Computed values

Ti$_2$ScN$_2$ (space group Immm)
functional: r²SCAN
highest phonon frequency: 600 cm-1
mean phonon frequency: 370 cm-1
Debye temperature of the mean phonon frequency: 709 K
widest phonon gap: 101 cm-1
zero point energy: 68.7 meV/atom
isochoric specific heat at 298 K: 0.562 J/(g K)

Cu$_7$YO$_{12}$ (space group Im$\bar{3}$)
functional: r²SCAN
highest phonon frequency: 632 cm-1
mean phonon frequency: 372 cm-1
Debye temperature of the mean phonon frequency: 713 K
widest phonon gap: 18 cm-1
zero point energy: 69.1 meV/atom
isochoric specific heat at 298 K: 0.518 J/(g K)